Q: What does r²SCAN give for Ti3PO2 (P-3m1)?
A: The 11 component of the elastic stiffness tensor in Voigt notation is 243 GPa, the 12 component of the elastic stiffness tensor in Voigt notation is 104 GPa, the 13 component of the elastic stiffness tensor in Voigt notation is 129 GPa, the 33 component of the elastic stiffness tensor in Voigt notation is 270 GPa, the 44 component of the elastic stiffness tensor in Voigt notation is 117 GPa and the 14 component of the elastic stiffness tensor in Voigt notation is 34.2 GPa.

Task: estimate the r²SCAN result for Sc$_{3}$MgHf$_{2}$ (P4/mmm, no. 123).
Answer: 11 component of the elastic stiffness tensor in Voigt notation 124 GPa, 12 component of the elastic stiffness tensor in Voigt notation 24.3 GPa, 13 component of the elastic stiffness tensor in Voigt notation 48.7 GPa, 33 component of the elastic stiffness tensor in Voigt notation 88.6 GPa, 44 component of the elastic stiffness tensor in Voigt notation 53.6 GPa and 66 component of the elastic stiffness tensor in Voigt notation 20.9 GPa

Q: What does r²SCAN give for Sr$_{2}$NiPdAl$_{4}$ (Amm2, no. 38)?
A: The 11 component of the elastic stiffness tensor in Voigt notation is 118 GPa, the 12 component of the elastic stiffness tensor in Voigt notation is 46.0 GPa, the 13 component of the elastic stiffness tensor in Voigt notation is 32.8 GPa, the 22 component of the elastic stiffness tensor in Voigt notation is 142 GPa, the 23 component of the elastic stiffness tensor in Voigt notation is 26.6 GPa and the 33 component of the elastic stiffness tensor in Voigt notation is 78.0 GPa.

Task: estimate the r²SCAN result for SrZnGe2 (Cmcm).
Answer: 11 component of the elastic stiffness tensor in Voigt notation 76.1 GPa, 12 component of the elastic stiffness tensor in Voigt notation 26.3 GPa, 13 component of the elastic stiffness tensor in Voigt notation 50.2 GPa, 22 component of the elastic stiffness tensor in Voigt notation 131 GPa, 23 component of the elastic stiffness tensor in Voigt notation 43.3 GPa and 33 component of the elastic stiffness tensor in Voigt notation 78.0 GPa

Task: estimate the r²SCAN result for Ni3Rh2Pt4 (C2/m).
Answer: 44 component of the elastic stiffness tensor in Voigt notation 131 GPa, 55 component of the elastic stiffness tensor in Voigt notation 113 GPa, 66 component of the elastic stiffness tensor in Voigt notation 136 GPa, 15 component of the elastic stiffness tensor in Voigt notation 5.4 GPa, 25 component of the elastic stiffness tensor in Voigt notation 4.9 GPa and 35 component of the elastic stiffness tensor in Voigt notation -1.3 GPa

Q: What does r²SCAN give for Mg2ZnS3 (Cc)?
A: The 46 component of the elastic stiffness tensor in Voigt notation is -10.5 GPa.

Q: What does r²SCAN give for RaSr$_{3}$F$_{8}$ (Pm-3m, no. 221)?
A: The 11 component of the elastic stiffness tensor in Voigt notation is 113 GPa, the 12 component of the elastic stiffness tensor in Voigt notation is 45.8 GPa and the 44 component of the elastic stiffness tensor in Voigt notation is 29.1 GPa.

Task: estimate the r²SCAN result for Ba2ScZn3Sn4 (P-4m2).
Answer: 11 component of the elastic stiffness tensor in Voigt notation 75.8 GPa, 12 component of the elastic stiffness tensor in Voigt notation 36.7 GPa, 13 component of the elastic stiffness tensor in Voigt notation 34.0 GPa, 33 component of the elastic stiffness tensor in Voigt notation 80.6 GPa, 44 component of the elastic stiffness tensor in Voigt notation 37.9 GPa and 66 component of the elastic stiffness tensor in Voigt notation 28.8 GPa

Task: estimate the r²SCAN result for Sr3Ga3Al (C2/m).
Answer: 46 component of the elastic stiffness tensor in Voigt notation 1.6 GPa

Task: estimate the r²SCAN result for NiCu$_{5}$Zn (Cm, no. 8).
Answer: 46 component of the elastic stiffness tensor in Voigt notation 0.5 GPa

Q: What does r²SCAN give for LaS2 (Pnma)?
A: The 11 component of the elastic stiffness tensor in Voigt notation is 131 GPa, the 12 component of the elastic stiffness tensor in Voigt notation is 41.4 GPa, the 13 component of the elastic stiffness tensor in Voigt notation is 37.5 GPa, the 22 component of the elastic stiffness tensor in Voigt notation is 145 GPa, the 23 component of the elastic stiffness tensor in Voigt notation is 47.1 GPa and the 33 component of the elastic stiffness tensor in Voigt notation is 116 GPa.

Q: What does r²SCAN give for Hf$_{2}$ZrP (Cmcm, no. 63)?
A: The 44 component of the elastic stiffness tensor in Voigt notation is 68.9 GPa, the 55 component of the elastic stiffness tensor in Voigt notation is 97.2 GPa and the 66 component of the elastic stiffness tensor in Voigt notation is 78.1 GPa.

Task: estimate the r²SCAN result for ErMnNi$_{4}$ (F-43m, no. 216).
Answer: 11 component of the elastic stiffness tensor in Voigt notation 225 GPa, 12 component of the elastic stiffness tensor in Voigt notation 117 GPa and 44 component of the elastic stiffness tensor in Voigt notation 72.9 GPa

Q: What does r²SCAN give for Sc$_{6}$P$_{5}$ (C2/m, no. 12)?
A: The 11 component of the elastic stiffness tensor in Voigt notation is 162 GPa, the 12 component of the elastic stiffness tensor in Voigt notation is 41.5 GPa, the 13 component of the elastic stiffness tensor in Voigt notation is 53.3 GPa, the 22 component of the elastic stiffness tensor in Voigt notation is 164 GPa, the 23 component of the elastic stiffness tensor in Voigt notation is 52.8 GPa and the 33 component of the elastic stiffness tensor in Voigt notation is 155 GPa.

Q: What does r2SCAN+rVV10 give for Au$_{3}$F$_{8}$ (P2$_{1}$/c, no. 14)?
A: The 11 component of the elastic stiffness tensor in Voigt notation is 37.6 GPa, the 12 component of the elastic stiffness tensor in Voigt notation is 26.3 GPa, the 13 component of the elastic stiffness tensor in Voigt notation is 25.4 GPa, the 22 component of the elastic stiffness tensor in Voigt notation is 77.4 GPa, the 23 component of the elastic stiffness tensor in Voigt notation is 28.7 GPa and the 33 component of the elastic stiffness tensor in Voigt notation is 38.0 GPa.

Task: estimate the r²SCAN result for Sc5Ni4Cu (P4/mmm).
Answer: 11 component of the elastic stiffness tensor in Voigt notation 165 GPa, 12 component of the elastic stiffness tensor in Voigt notation 87.7 GPa, 13 component of the elastic stiffness tensor in Voigt notation 86.7 GPa, 33 component of the elastic stiffness tensor in Voigt notation 159 GPa, 44 component of the elastic stiffness tensor in Voigt notation 49.4 GPa and 66 component of the elastic stiffness tensor in Voigt notation 49.7 GPa

Q: What does r²SCAN give for ScMgPt$_{4}$Si$_{2}$ (Amm2, no. 38)?
A: The 11 component of the elastic stiffness tensor in Voigt notation is 380 GPa, the 12 component of the elastic stiffness tensor in Voigt notation is 131 GPa, the 13 component of the elastic stiffness tensor in Voigt notation is 106 GPa, the 22 component of the elastic stiffness tensor in Voigt notation is 199 GPa, the 23 component of the elastic stiffness tensor in Voigt notation is 153 GPa and the 33 component of the elastic stiffness tensor in Voigt notation is 235 GPa.

Task: estimate the r²SCAN result for Ca$_{3}$CuIn$_{3}$Sn$_{2}$ (P-62m, no. 189).
Answer: 11 component of the elastic stiffness tensor in Voigt notation 90.2 GPa, 12 component of the elastic stiffness tensor in Voigt notation 36.2 GPa, 13 component of the elastic stiffness tensor in Voigt notation 26.6 GPa, 33 component of the elastic stiffness tensor in Voigt notation 91.3 GPa and 44 component of the elastic stiffness tensor in Voigt notation 38.3 GPa

Q: What does r²SCAN give for W$_{2}$Co$_{9}$Ni (P4/mmm, no. 123)?
A: The 11 component of the elastic stiffness tensor in Voigt notation is 367 GPa, the 12 component of the elastic stiffness tensor in Voigt notation is 196 GPa, the 13 component of the elastic stiffness tensor in Voigt notation is 210 GPa, the 33 component of the elastic stiffness tensor in Voigt notation is 362 GPa, the 44 component of the elastic stiffness tensor in Voigt notation is 183 GPa and the 66 component of the elastic stiffness tensor in Voigt notation is 170 GPa.

Task: estimate the r²SCAN result for MgZnGa (C2/m, no. 12).
Answer: 11 component of the elastic stiffness tensor in Voigt notation 80.5 GPa, 12 component of the elastic stiffness tensor in Voigt notation 49.9 GPa, 13 component of the elastic stiffness tensor in Voigt notation 56.3 GPa, 22 component of the elastic stiffness tensor in Voigt notation 128 GPa, 23 component of the elastic stiffness tensor in Voigt notation 40.6 GPa and 33 component of the elastic stiffness tensor in Voigt notation 90.5 GPa

Q: What does r²SCAN give for Sc$_{5}$Ag$_{3}$ (P4/mmm, no. 123)?
A: The 11 component of the elastic stiffness tensor in Voigt notation is 114 GPa, the 12 component of the elastic stiffness tensor in Voigt notation is 53.1 GPa, the 13 component of the elastic stiffness tensor in Voigt notation is 61.3 GPa, the 33 component of the elastic stiffness tensor in Voigt notation is 102 GPa, the 44 component of the elastic stiffness tensor in Voigt notation is 47.4 GPa and the 66 component of the elastic stiffness tensor in Voigt notation is 37.2 GPa.

Task: estimate the r²SCAN result for HfTiNi2Cu2Ga2 (P-4m2).
Answer: 11 component of the elastic stiffness tensor in Voigt notation 264 GPa, 12 component of the elastic stiffness tensor in Voigt notation 83.6 GPa, 13 component of the elastic stiffness tensor in Voigt notation 149 GPa, 33 component of the elastic stiffness tensor in Voigt notation 198 GPa, 44 component of the elastic stiffness tensor in Voigt notation 90.0 GPa and 66 component of the elastic stiffness tensor in Voigt notation 25.8 GPa

Task: estimate the r²SCAN result for Ir$_{3}$Te$_{4}$Se$_{2}$ (C2/m, no. 12).
Answer: 46 component of the elastic stiffness tensor in Voigt notation 5.2 GPa

Q: What does r²SCAN give for SnO2 (Pbcn)?
A: The 44 component of the elastic stiffness tensor in Voigt notation is 93.3 GPa, the 55 component of the elastic stiffness tensor in Voigt notation is 119 GPa and the 66 component of the elastic stiffness tensor in Voigt notation is 141 GPa.